Crystal  Symmetry  Method  E_form [eV/atom]
rhombohedral Mg5ZnSSe5  R3  PET-MAD-S 1.6 (machine-learned potential)  -1.40
Cs2Y2Te3Se  P3m1  r2SCAN+rVV10  -1.76